Simulation summary

[GGA-PBEsol] HfCuAl (P4/nmm): (ρλ)_ab = 10.67 10⁻¹⁶ Ω m², ρλ along the c-axis = 17.93 10⁻¹⁶ Ω m², Poisson's ratio (Voigt–Reuss–Hill average) = 0.344, longitudinal sound velocity v_l (polycrystalline) = 4.425 km/s, polycrystalline transverse sound velocity = 2.155 km/s, Θ_D (elastic) = 284.2 K
[r²SCAN] Ta2SiP (P4mm), constrained to the W2SiP lattice: (ρλ)_ab = 9.833 10⁻¹⁶ Ω m², ρλ along the c-axis = 25.35 10⁻¹⁶ Ω m²